DFT results

At the r2SCAN level, Al4GaAg (space group P21/m) shows an interband part of Im ε(ω) at a photon energy of 3 eV of 11 and an interband part of Im ε(ω) at a photon energy of 5 eV of 2.0.
According to r2SCAN, SnZnAuZr (space group Pmmm) has an interband part of Im ε(ω) at a photon energy of 0.5 eV of 27, an interband part of Im ε(ω) at a photon energy of 0.75 eV of 24, an interband part of Im ε(ω) at a photon energy of 1 eV of 22, an interband part of Im ε(ω) at a photon energy of 1.25 eV of 18, an interband part of Im ε(ω) at a photon energy of 1.5 eV of 18 and an interband part of Im ε(ω) at a photon energy of 2 eV of 21.
According to r2SCAN, InNbSeS (space group P3m1) has an interband part of Im ε(ω) at a photon energy of 0.5 eV of 53, an interband part of Im ε(ω) at a photon energy of 0.75 eV of 42, an interband part of Im ε(ω) at a photon energy of 1 eV of 30, an interband part of Im ε(ω) at a photon energy of 1.25 eV of 10, an interband part of Im ε(ω) at a photon energy of 1.5 eV of 5.5 and an interband part of Im ε(ω) at a photon energy of 2 eV of 10.
At the r2SCAN level, Ta2La3P2N4 (space group I4/mmm) shows an interband part of Im ε(ω) at a photon energy of 3 eV of 9.7 and an interband part of Im ε(ω) at a photon energy of 5 eV of 7.5.
According to r2SCAN+rVV10, SnTl4Se3 (space group I4/mcm) has an interband part of Im ε(ω) at a photon energy of 3 eV of 25 and an interband part of Im ε(ω) at a photon energy of 5 eV of 7.9.
According to r2SCAN, La3Ge2Si4 (space group C2/m) has an interband part of Im ε(ω) at a photon energy of 0.5 eV of 61, an interband part of Im ε(ω) at a photon energy of 0.75 eV of 38, an interband part of Im ε(ω) at a photon energy of 1 eV of 34, an interband part of Im ε(ω) at a photon energy of 1.25 eV of 29, an interband part of Im ε(ω) at a photon energy of 1.5 eV of 26 and an interband part of Im ε(ω) at a photon energy of 2 eV of 16.
At the r2SCAN level, Mn2AuC (space group R-3m) shows an interband part of Im ε(ω) at a photon energy of 0.5 eV of 148, an interband part of Im ε(ω) at a photon energy of 0.75 eV of 77, an interband part of Im ε(ω) at a photon energy of 1 eV of 61, an interband part of Im ε(ω) at a photon energy of 1.25 eV of 31, an interband part of Im ε(ω) at a photon energy of 1.5 eV of 22 and an interband part of Im ε(ω) at a photon energy of 2 eV of 20.
At the r2SCAN level, Au6Ca5 (space group Immm) shows an interband part of Im ε(ω) at a photon energy of 3 eV of 8.0 and an interband part of Im ε(ω) at a photon energy of 5 eV of 3.9.